DFT results

PdInF6 (space group P2/c)
functional: PBEsol
volume of the conventional unit cell: 228.1 Å³
number of atoms in the cell: 16

Mg2Pb3GeSn2S8 (space group C2/m)
functional: r2SCAN
volume of the conventional unit cell: 742.3 Å³
number of formula units Z: 2
volume per atom: 23.20 Å³